Calculated properties

r2SCAN predicts that tetragonal YNi2As2 [I4/mmm, #139] has a density of states at the Fermi level of 0.33 per eV per atom.

r2SCAN+rVV10 gives tetragonal KBrF [I4/mmm, #139] a smallest bromine–bromine separation d_min of 2.37 angstrom, a Br–F nearest-neighbor distance of 2.48 angstrom and a K–F nearest-neighbor distance of 2.58 angstrom.

r2SCAN+rVV10 predicts that tetragonal ordered Ag2Se0.5S0.5 [I41md, #109] (remark: has imaginary modes; without LO-TO splitting) has a highest optical phonon frequency at Γ of 359 cm⁻¹.

r2SCAN with HSE06 band edges gives interstitial H in Na4AgF5 [Immm] (in the growth that favours it most) a defect formation enthalpy with the Fermi energy at midgap of 2.77 eV.

PET-MAD-S 1.6 (machine-learned potential) predicts that monoclinic Sr2ZnAl6 [C2/m, #12] has a lowest q = 0 optical phonon frequency ν_opt (minus sign if imaginary) of 67.89 cm⁻¹.

r2SCAN gives tetragonal Sr2MgIn [P4/mmm, #123] a reflectance at a wavelength of 450 nm of 62 %, a reflectance at a wavelength of 550 nm of 64 %, a reflectance at a wavelength of 633 nm of 59 % and a reflectance at a wavelength of 650 nm of 59 %.

r2SCAN predicts that orthorhombic MnCoB [Pmma, #51] has an enthalpy of formation of -0.38 eV/atom.

PBEsol gives Ni2CuGa [P4/mmm] (+2.25% shear strain between [110] and [001]) a lowest q = 0 optical phonon frequency ν_opt (minus sign if imaginary) of 159.8 cm⁻¹.

r2SCAN predicts that monoclinic Al4GaNPAs3 [Cm, #8] has a mean nearest-neighbour distance of Ga of 2.191 angstrom and a mean nearest-neighbour distance of Al of 2.122 angstrom.

r2SCAN gives RhPdZnIn [Pmmm] a σ_abs/V for a small spherical nanoparticle in water at λ = 400–700 nm of 20 μm²/μm³ and a σ_abs/V for a small spherical nanoparticle in water at λ = 700–1350 nm of 6.3 μm²/μm³.

OFR2 predicts that a neutral gallium-on-phosphorus antisite defect (Ga_{P}) (next to 4 Ga) in trigonal InGa2Al3P6 [P3m1, #156] (48-atom cell, from the pure elements) (remark: doubtful: it includes the strain energy of another functional's geometry) has a defect formation energy of 2.21 eV.

r2SCAN predicts that monoclinic La2RhAgIn [P21/m, #11] has a free-carrier plasma frequency of 2.45 eV, a root-mean-square Fermi velocity of 2.92 ×10⁵ m/s, a ρ0 × λ of 26.5 ×10⁻¹⁶ Ω m², an ωp,min of 1.91 eV, a largest principal plasma frequency of 3.12 eV and a ρ0λ along the best axis of 18.3 ×10⁻¹⁶ Ω m².